HSE06 gives Mg2Sn2As3P (C2) a calculated E_gap of 1.49 eV. HSE06 gives Na2PdCl6 (R-3) a calculated E_gap of 2.53 eV.